Crystal; Space group; System; Method; Result
AgBS2; I-42d, tetragonal; -; PET-OMat-S+D3(BJ) (machine-learned potential); wavenumber of the lowest-lying optical phonon at the Brillouin zone centre (negative if imaginary) 19.74 cm^-1
Nd2O3; Ia-3; at 300 K; DFT-r2SCAN; "percentage ratio of third-order to harmonic forces under classical thermal sampling 15; 4ph percentage of the scattering rate of heat-carrying modes 3; percentage of κ_lat carried by phonon coherences 7"
CaPSbSi; I2_12_12_1, orthorhombic; -; DFT-r2SCAN; "mass per unit volume 3.50 g/cm3; energy relative to the most stable decomposition products 180 meV/atom; cohesion energy 3.72 eV per atom"
Cu2HgS2SiTe2; C2, monoclinic; -; DFT-HSE06; calculated electronic band gap 1.05 eV
yttrium copper sulfide YCuS2; P2/m, monoclinic; -; DFT-r2SCAN; "modulus of rigidity 36.3 GPa; Young's modulus E 93.1 GPa; Poisson's ratio 0.28; mass per unit volume 4.40 g/cm3; bulk modulus B 69.8 GPa; A_U 0.86"
lanthanum nickel oxide LaNiO2; P4/mmm, tetragonal; -; RPBE; volume 13.7 A^3/atom
magnesium rhodium zinc boride Mg2Rh5ZnB2; P4/mbm, tetragonal; neutral vacant Mg site (Va_Mg), Mg-rich; DFT-r2SCAN; "formation energy before geometry optimization 3.29 eV; net magnetic moment change Δμ 0.0 μ_B"
NaGdW2O8; I-4; -; DFT-r2SCAN; magnetization 0.53 T
BaNbO6Te; P-31c, trigonal; -; DFT-r2SCAN; "mean net atomic charge of Ba from Bader analysis 1.72 e; mean net atomic charge of Nb from Bader analysis 2.75 e; mean net atomic charge of Te from Bader analysis 2.95 e; mean net atomic charge of O from Bader analysis -1.24 e"
ordered Hg0.5Zn0.5Se; I-42d, tetragonal; -; r2SCAN and r2SCAN+rVV10; static dielectric constant 16.0
Cs2CdGeCl6; Fm-3m; -; r2SCAN+rVV10; "electron density-of-states effective mass 0.80 m_e; conduction band effective density of states N_c at room temperature 1.8e+19 cm^-3; energy of the next conduction band above the lowest one 2.52 eV; effective mass of holes 0.64 m_e; valence-band density-of-states effective mass 2.2 m_e; effective density of states at the valence band edge at room temperature 8e+19 cm^-3"
sodium magnesium fluoride NaMgF3; Pm-3m, cubic; -; DFT-HSE06; "calculated minimum direct energy gap 8.80 eV; calculated E_g (with SOC) 8.34 eV"